At the r2SCAN level, orthorhombic ZnPdPt2O6 (#65) shows a volume per atom of 11.2 Å³/atom.
At the r2SCAN level, orthorhombic LiLa4RhO8 (#65) shows an average Bader volume of Li of 3.7 Å3, an average Bader volume of La of 18.2 Å3, an average Bader volume of Rh of 16.6 Å3 and an average Bader volume of O of 14.0 Å3.